Calculated properties

When Ta2NiAs (P21/m) is calculated with DFT (r2SCAN), the cell volume V is 121.3 Å³ and the number of atoms in the cell is 8.
We ran DFT (PBE) on Zr$_3$C (P6$_3$22) and found that its cell volume V (8 atoms) is 152.5 Å³.
We ran SOGGA on Al$_8$Pb (I4/mmm) and found that its cell volume V is 321.5 Å³, its number of formula units Z is 2 and its volume per atom is 17.86 Å³.
When NaTi$_2$N$_3$ (P-3m1) is calculated with DFT (r2SCAN), the cell volume V (6 atoms) is 63.54 Å³.
When Ba2ScNbO6 (P4/mmm) is calculated with DFT (PBE), the cell volume V is 144.2 Å³ and the number of atoms in the cell is 10.
We ran DFT (r2SCAN) on Lu3CuO5 (P21/m) and found that its cell volume V is 513.7 Å³ and its number of formula units Z is 4.
We ran r2SCAN+rVV10 on Na$_2$InCl$_5$ (Cmcm) and found that its cell volume V is 887.4 Å³ and its number of atoms in the cell is 32.
When Sn$_3$Si (P-6m2) is calculated with DFT (r2SCAN), the cell volume V is 249.4 Å³ and the number of atoms in the cell is 8.
When Ba4GeBr10 (I4/m) is calculated with GAM, the cell volume V is 1155 Å³ and the number of atoms in the cell is 30.
When CuV$_5$O$_{12}$ (C2) is calculated with r2SCAN+U, the cell volume V (36 atoms) is 475.9 Å³.
When IrSBr (Pmmn) is calculated with r2SCAN+rVV10, the cell volume V (6 atoms) is 131.7 Å³.
When SrRuO3 (Imma) is calculated with DFT (PBEsol), the cell volume V (Z = 4) is 238.4 Å³.
We ran DFT (r2SCAN) on Ta$_8$Co$_2$SiGe (P422) and found that its cell volume V is 190.4 Å³ and its number of formula units Z is 1.
We ran DFT (LDA) on Sr$_2$ZrPbO$_6$ (P2$_1$/c) and found that its cell volume V (20 atoms) is 277.5 Å³.
When Ag$_3$Cu$_4$ (Cm) is calculated with PET-OMAD-S (machine-learned potential), the cell volume V is 191.2 Å³, the number of formula units Z is 2 and the volume per atom is 13.66 Å³.
We ran DFT (r2SCAN) on AuGeTe (Pmn2$_1$) and found that its cell volume V is 160.5 Å³ and its number of formula units Z is 2.
When HfNb$_2$MoC$_4$ (C2/m) is calculated with DFT (PBEsol), the cell volume V is 176.6 Å³, the number of atoms in the cell is 16 and the volume per atom is 11.04 Å³.
When Sc$_3$Pd$_2$In$_4$ (P-6) is calculated with DFT (r2SCAN), the cell volume V (Z = 1) is 183.7 Å³.
When Bi$_3$InS$_3$Se$_3$ (R3m) is calculated with PET-MAD-S 1.6+D3(BJ) (machine-learned potential), the cell volume V (hexagonal axes, Z = 3) is 790.8 Å³ and the volume per atom is 26.36 Å³.
When MgBeH4 (I-4) is calculated with r2SCANh, the cell volume V (12 atoms) is 132.6 Å³ and the volume per atom is 11.05 Å³.
We ran DFT (r2SCAN) on CePtSn (Pnma) and found that its cell volume V (12 atoms) is 280.4 Å³.
When TiMoInC (P6$_3$mc) is calculated with PET-OMat-S (machine-learned potential), the cell volume V (8 atoms) is 118.6 Å³ and the volume per atom is 14.83 Å³.
We ran DFT (r2SCAN) on AuCu$_2$GaS$_4$ (Fmm2) and found that its cell volume V is 611.0 Å³ and its number of atoms in the cell is 32.
We ran DFT (PBEsol) on Ti$_2$SiGe (Pmmm) and found that its cell volume V is 59.50 Å³ and its number of formula units Z is 1.
When Y$_4$Si$_3$ (I-43d) is calculated with DFT (r2SCAN), the cell volume V (Z = 4) is 680.1 Å³.
We ran DFT (PBE) on L21-Ni$_2$TiAl and found that its cell volume V is 205.3 Å³, its number of atoms in the cell is 16 and its volume per atom is 12.83 Å³.
We ran DFT (r2SCAN) on ZrTiN$_2$ (P4/mmm) and found that its cell volume V is 43.82 Å³, its number of formula units Z is 1 and its volume per atom is 10.96 Å³.
We ran PET-OMat-S (machine-learned potential) on Ni3Sn (I4/mmm) and found that its cell volume V (8 atoms) is 103.4 Å³ and its volume per atom is 12.92 Å³.
We ran DFT (r2SCAN) on RbOsV$_2$O$_8$ (C2/m) and found that its cell volume V is 402.0 Å³ and its number of atoms in the cell is 24.
We ran DFT (LDA) on MgSn$_2$O$_3$ (C2/m) and found that its cell volume V (24 atoms) is 390.5 Å³ and its volume per atom is 16.27 Å³.
We ran DFT (r2SCAN) on Y$_4$AgIn (P4/mmm) and found that its cell volume V is 168.4 Å³ and its number of atoms in the cell is 6.
We ran DFT (r2SCAN) on Tl$_3$ScCr$_2$Se$_6$ (C2/m) and found that its cell volume V is 586.6 Å³ and its number of formula units Z is 2.